DFT results

r²SCAN+rVV10 predicts that cubic Au (111)/hexagonal Ti (0001) has a work per unit area to separate the interface into two free surfaces of 4.50 J m-2, a closest atomic contact across the interface of 2.75 Å and a contact potential difference of 0.52 eV.